Simulation summary

When Sc2Ru6BC [Fm-3m, #225] is calculated with DFT (r2SCAN), the average QTAIM charge of Sc is 1.63 e, the average QTAIM charge of Ru is -0.31 e, the average QTAIM charge of B is -0.42 e and the average QTAIM charge of C is -0.99 e.
When LaPdAuSi2 [I-4m2, #119] is calculated with DFT (r2SCAN), the electron occupation of the 5d subshell per lanthanum atom is 2.2, the occupied La 5d band center relative to the Fermi level is -2.73 eV, the electron occupation of the 4f subshell per lanthanum atom is 0.2, the occupied La 4f band center relative to the Fermi level is -2.23 eV, the electron occupation of the 4d subshell per palladium atom is 9.3 and the occupied Pd 4d band center relative to the Fermi level is -3.42 eV.
We ran DFT (r2SCAN) on ZrRu2Si3 [I4/mmm] and found that its volume is 16.1 Å³/atom.
When C26H6F10N2 [P-1, #2] is calculated with r2SCAN+rVV10, the ratio of bulk to shear moduli (K/G) is 2.64, the longitudinal sound velocity vL is 3.70 km/s, the shear-wave speed cs is 1.85 km/s, the average sound velocity is 2.08 km/s, the θD is 276 K and the amorphous limit of the lattice thermal conductivity is 0.82 W/m-K.
We ran DFT (r2SCAN) on NpPd5Al2 [I4/mmm, #139] and found that its abs(m_spin) on Np (SOC) is 3.44 Bohr magnetons.
When Y2MnSn2 [C2/m, #12] is calculated with DFT (r2SCAN), the Fermi-level DOS including spin-orbit effects is 0.31 per eV per atom.
We ran r2SCAN+U on Na2CaNpF8 [I-4m2, #119] and found that its net spin moment is 0.25 μB per atom.
When K2LiVAs2 [Ibam] is calculated with r2SCAN + SOC, the magnetic anisotropy constant K is 0.10 MJ/m³, the E_MAE is 0.096 meV per magnetic atom and the spin magnetization μ₀M is 0.16 T.
We ran PET-OMAD-S (machine-learned potential) on Pb6CdSnSe8 [P2/m, #10] (ε_[100] = -1.5%, uniaxial) and found that its volume is 27.2 Å³/atom.
When GaSCl [Pmn21, #31] (T/K = 300) is calculated with r2SCAN+rVV10, the median group velocity vg of the heat carriers in the most thermally resistive direction is 1.1 km/s and the median lifetime of the phonons responsible for heat conduction along the hardest heat-flow direction is 14 ps.
When Fe2RuSi [F-43m] is calculated with DFT (r2SCAN), the site-resolved magnetic moment (Ru) is 0.38 Bohr magnetons and the site-resolved magnetic moment (Si) is -0.06 Bohr magnetons.
When Ba7Ta2Nb4O21 [R-3m] is calculated with DFT (r2SCAN), the electron occupation of the 2p subshell per oxygen atom is 5.0 and the occupied O 2p band center relative to the Fermi level is -5.10 eV.
We ran hybrid DFT (HSE06) on the nitrogen–niobium complex (N_{O}–Nb_{Hf}) in monoclinic HfO2 and found that its metastable E(3+/2+) - E_VBM is 1.48 eV, its metastable E_CBM - E(3+/2+) is 4.21 eV, its metastable E(2+/+) - E_VBM is 1.38 eV, its metastable E_CBM - E(2+/+) is 4.30 eV, its metastable E(+/0) - E_VBM is 1.17 eV and its metastable E_CBM - E(+/0) is 4.52 eV.
We ran DFT (r2SCAN) on BaMg2AsBi [Cm, #8] (Cm-ordered, unlike-pair fraction 61%) and found that its heat of formation is -0.95 eV/atom.
We ran r2SCAN+rVV10 on KCu2InCl8 [P-1] and found that its volume is 26.8 Å³/atom.
We ran r2SCAN with HSE06 band edges on a nitrogen-on-fluorine antisite defect (N_{F}) in Sr2BN2F [Pnma, #62] (growth conditions giving the lowest defect formation energy) (remark: further charges may be stable) and found that its defect formation energy at mid-gap is 2.68 eV.
When GeSb2Se4 [R-3m] is calculated with r2SCAN + SOC (remark: The undoped crystal's own electrons and holes change the coefficient by 10 μV/K or more up to 10¹⁹ per cm³ at 600 K and up to 10¹⁹ at 900 K, and the second set's often at heavier doping and lower temperature too. Those values hang on the gap, and on giving electrons and holes the same relaxation time. r2SCAN usually makes a gap too narrow. HSE06 gives these bands a gap of 0.30 eV), the intrinsic a-axis conductivity per unit relaxation time (σa/τ) at room temperature is 0.016 ×10¹⁸ per Ω m s, the intrinsic a-axis conductivity per unit relaxation time (σa/τ) at T = 600 K is 0.36 ×10¹⁸ per Ω m s, the intrinsic a-axis conductivity per unit relaxation time (σa/τ) at T = 900 K is 1.6 ×10¹⁸ per Ω m s, the intrinsic electrical conductivity in the c direction divided by the relaxation time at room temperature is 0.0061 ×10¹⁸ per Ω m s, the intrinsic electrical conductivity in the c direction divided by the relaxation time at 600 K is 0.12 ×10¹⁸ per Ω m s and the intrinsic electrical conductivity in the c direction divided by the relaxation time at 900 K is 0.61 ×10¹⁸ per Ω m s.
We ran DFT (r2SCAN) on Pt3CuB [C2/m, #12] and found that its electronic density of states at the Fermi level N(EF) is 0.33 per eV per atom.
When FeAl3 [P42/mnm, #136] is calculated with DFT (r2SCAN), the energy above the ground-state hull is 19 meV per atom, the cohesive energy of the solid is 4.07 eV/atom and the crystallographic density Dx is 3.73 g/cm³. As measured, FeAl3 (C2/m) has a density of 3.896 g/cm³.
We ran DFT (r2SCAN) on BaMg3Ag2 [P6/mmm, #191] and found that its hyperbolic window width is 0.00 eV and its average imaginary part of the interband relative permittivity (800–2500 nm) is 42.
When InSi23 [Pm-3n, #223] (T/K = 300) is calculated with DFT (r2SCAN), the cutoff frequency for 50% of the phonon heat transport is 84 cm⁻¹ and the cutoff frequency for 90% of the phonon heat transport is 228 cm⁻¹.
When Zr2TaSiC4 [P3m1] (+3% biaxial strain in the (11-20) plane) is calculated with hybrid DFT (HSE06), the volume is 14.7 Å³/atom.
We ran DFT (r2SCAN) on Ti3In2 [P4/m, #83] and found that its modulus of rigidity (G) is 50 GPa and its Young's modulus is 129 GPa.
When SrSn3S4 [Pm, #6] is calculated with an optimally tuned hybrid with spin-orbit coupling, the computed band gap Eg is 1.21 eV.